With r2SCAN+U, we obtain for Mn2O5P (P-1) a density of states effective mass for electrons of 6.3 m_e, an effective conduction band density of states (300 K) of 3.9e+20 per cm³, a CB1–CB2 separation within the CBM spin channel of 0.09 eV, a hole effective mass mh* of 9.8 m_e, a valence band DOS mass of 9.6 m_e and a valence band effective density of states Nv at 300 K of 7.5e+20 per cm³.
With r2SCAN+rVV10, we obtain for Cs3LiTh2S6 (C2/m) a density of states effective mass for electrons of 1.4 m_e, an effective conduction band density of states (300 K) of 4.1e+19 per cm³, a spacing of the two lowest CBs of 0.28 eV, a hole effective mass mh* of 2.6 m_e, a valence band DOS mass of 8.1 m_e and a valence band effective density of states Nv at 300 K of 5.8e+20 per cm³.
Calculations on SrLa5F17 (Cm) with r2SCAN yield a density of states effective mass for electrons of 36 m_e, an effective conduction band density of states (300 K) of 5.5e+21 per cm³, a spacing of the two lowest CBs of 0.01 eV, a hole effective mass mh* of 4.2 m_e, a valence band DOS mass of 5.7 m_e and a valence band effective density of states Nv at 300 K of 3.4e+20 per cm³.
Calculations on tetragonal barium plumbate with r2SCAN yield a density of states effective mass for electrons of 0.36 m_e, an effective conduction band density of states (300 K) of 5.4e+18 per cm³, a hole effective mass mh* of 0.80 m_e, a valence band DOS mass of 1.8 m_e, a valence band effective density of states Nv at 300 K of 6.2e+19 per cm³ and a splitting of the top two valence bands of 0.07 eV.
Calculations on NaCuI3O9 (P-1) with r2SCAN yield a density of states effective mass for electrons of 11 m_e, an effective conduction band density of states (300 K) of 8.8e+20 per cm³, a CB1–CB2 separation within the CBM spin channel of 1.64 eV, a separation between Ec↑ and Ec↓ of 0.31 eV, a hole effective mass mh* of 12 m_e and a valence band DOS mass of 7.4 m_e.
Calculations on Bi2ScAlO6 (P21/c) with r2SCAN yield a density of states effective mass for electrons of 0.79 m_e, an effective conduction band density of states (300 K) of 1.8e+19 per cm³, a spacing of the two lowest CBs of 0.06 eV, a hole effective mass mh* of 1.3 m_e, a valence band DOS mass of 2.2 m_e and a valence band effective density of states Nv at 300 K of 8.3e+19 per cm³.
Calculations on PuAcO5H (C2/c) with r2SCAN yield a density of states effective mass for electrons of 11 m_e, an effective conduction band density of states (300 K) of 9.1e+20 per cm³, a CB1–CB2 separation within the CBM spin channel of 0.18 eV, a hole effective mass mh* of 18 m_e, a valence band DOS mass of 12 m_e and a valence band effective density of states Nv at 300 K of 1e+21 per cm³.
Calculations on TlAgFeCl5 (C2/c) with r2SCAN+U+rVV10 yield a density of states effective mass for electrons of 17 m_e, an effective conduction band density of states (300 K) of 1.8e+21 per cm³, a CB1–CB2 separation within the CBM spin channel of 0.00 eV, a hole effective mass mh* of 3.0 m_e, a valence band DOS mass of 5.2 m_e and a valence band effective density of states Nv at 300 K of 3e+20 per cm³.
With r2SCAN, we obtain for Sr2C3 (Fdd2) a density of states effective mass for electrons of 3.2 m_e, an effective conduction band density of states (300 K) of 1.4e+20 per cm³, a spacing of the two lowest CBs of 0.20 eV, a hole effective mass mh* of 1.1 m_e, a valence band DOS mass of 1.8 m_e and a valence band effective density of states Nv at 300 K of 6.1e+19 per cm³.
Calculations on PrCeLi2O2Te2 (P4mm) with r2SCAN yield a density of states effective mass for electrons of 9.1 m_e, an effective conduction band density of states (300 K) of 6.8e+20 per cm³, a CB1–CB2 separation within the CBM spin channel of 0.00 eV, a valence band DOS mass of 18 m_e, a valence band effective density of states Nv at 300 K of 1.9e+21 per cm³ and a separation of the two highest valence bands in the VBM spin channel of 0.01 eV.
With r2SCAN+U+rVV10, we obtain for FeBr2·4H2O (P21/c) a density of states effective mass for electrons of 11 m_e, an effective conduction band density of states (300 K) of 9.1e+20 per cm³, a CB1–CB2 separation within the CBM spin channel of 0.00 eV, a separation between Ec↑ and Ec↓ of 0.00 eV, a hole effective mass mh* of 8.7 m_e and a valence band DOS mass of 6.8 m_e.
Calculations on Bi2LaO4Cl (P4/mmm) with r2SCAN yield a density of states effective mass for electrons of 0.33 m_e, an effective conduction band density of states (300 K) of 4.7e+18 per cm³, a spacing of the two lowest CBs of 2.20 eV, a hole effective mass mh* of 1.2 m_e, a valence band DOS mass of 2.2 m_e and a valence band effective density of states Nv at 300 K of 8e+19 per cm³.
With r2SCAN+rVV10, we obtain for U2LiRbSe5 (I4/mcm) a density of states effective mass for electrons of 3.5 m_e, an effective conduction band density of states (300 K) of 1.7e+20 per cm³, a CB1–CB2 separation within the CBM spin channel of 0.00 eV, a separation between Ec↑ and Ec↓ of 0.76 eV, a hole effective mass mh* of 2.6 m_e and a valence band DOS mass of 2.0 m_e.
With r2SCAN+rVV10, we obtain for PaAgNa2Cl8 (P2/m) a density of states effective mass for electrons of 28 m_e, an effective conduction band density of states (300 K) of 3.7e+21 per cm³, a spacing of the two lowest CBs of 0.19 eV, a hole effective mass mh* of 2.2 m_e, a valence band DOS mass of 3.9 m_e and a valence band effective density of states Nv at 300 K of 1.9e+20 per cm³.
With r2SCAN+U, we obtain for Mo2Ca3O7 (Cc) a density of states effective mass for electrons of 9.8 m_e, an effective conduction band density of states (300 K) of 7.7e+20 per cm³, a CB1–CB2 separation within the CBM spin channel of 0.02 eV, a hole effective mass mh* of 3.9 m_e, a valence band DOS mass of 5.1 m_e and a valence band effective density of states Nv at 300 K of 2.9e+20 per cm³.
Calculations on Tl3BiSb2Te6 (C2/m) with r2SCAN+rVV10 yield a density of states effective mass for electrons of 0.13 m_e, an effective conduction band density of states (300 K) of 1.1e+18 per cm³, a spacing of the two lowest CBs of 0.51 eV, a hole effective mass mh* of 0.13 m_e, a valence band DOS mass of 0.11 m_e and a valence band effective density of states Nv at 300 K of 9.8e+17 per cm³.
With r2SCAN+rVV10, we obtain for AgCdInSe3 (Cm) a density of states effective mass for electrons of 0.064 m_e, an effective conduction band density of states (300 K) of 4.1e+17 per cm³, a spacing of the two lowest CBs of 2.45 eV, a hole effective mass mh* of 0.58 m_e, a valence band DOS mass of 2.3 m_e and a valence band effective density of states Nv at 300 K of 9e+19 per cm³.
Calculations on Ag3Nd2CsTe5 (Cmcm) with r2SCAN+rVV10 yield a density of states effective mass for electrons of 0.63 m_e, an effective conduction band density of states (300 K) of 1.3e+19 per cm³, a spacing of the two lowest CBs of 0.00 eV, a hole effective mass mh* of 0.39 m_e, a valence band DOS mass of 0.49 m_e and a valence band effective density of states Nv at 300 K of 8.5e+18 per cm³.
With r2SCAN, we obtain for Au5Tb2F21 (P-1) a density of states effective mass for electrons of 16 m_e, an effective conduction band density of states (300 K) of 1.6e+21 per cm³, a spacing of the two lowest CBs of 0.13 eV, a hole effective mass mh* of 33 m_e, a valence band DOS mass of 19 m_e and a valence band effective density of states Nv at 300 K of 2.1e+21 per cm³.
With r2SCAN, we obtain for KNaSb2O4 (C2) a density of states effective mass for electrons of 0.81 m_e, an effective conduction band density of states (300 K) of 1.8e+19 per cm³, a spacing of the two lowest CBs of 1.44 eV, a hole effective mass mh* of 2.2 m_e, a valence band DOS mass of 3.8 m_e and a valence band effective density of states Nv at 300 K of 1.8e+20 per cm³.
With r2SCAN+rVV10, we obtain for chromium silicon telluride (R-3) a density of states effective mass for electrons of 1.1 m_e, an effective conduction band density of states (300 K) of 2.7e+19 per cm³, a CB1–CB2 separation within the CBM spin channel of 0.44 eV, a separation between Ec↑ and Ec↓ of 0.35 eV, a hole effective mass mh* of 0.60 m_e and a valence band DOS mass of 1.6 m_e.
With r2SCAN+U, we obtain for BaFe2O7B2 (R32) a density of states effective mass for electrons of 26 m_e, an effective conduction band density of states (300 K) of 3.4e+21 per cm³, a CB1–CB2 separation within the CBM spin channel of 0.00 eV, a hole effective mass mh* of 9.5 m_e, a valence band DOS mass of 9.5 m_e and a valence band effective density of states Nv at 300 K of 7.4e+20 per cm³.
With r2SCAN, we obtain for NpNaKO3 (P21/m) a density of states effective mass for electrons of 11 m_e, an effective conduction band density of states (300 K) of 9.2e+20 per cm³, a CB1–CB2 separation within the CBM spin channel of 0.00 eV, a separation between Ec↑ and Ec↓ of 0.36 eV, a hole effective mass mh* of 12 m_e and a valence band DOS mass of 9.1 m_e.
Calculations on Sc2YRb3Te6 (C2/m) with r2SCAN+rVV10 yield a density of states effective mass for electrons of 1.7 m_e, an effective conduction band density of states (300 K) of 5.6e+19 per cm³, a spacing of the two lowest CBs of 0.14 eV, a hole effective mass mh* of 0.48 m_e, a valence band DOS mass of 0.97 m_e and a valence band effective density of states Nv at 300 K of 2.4e+19 per cm³.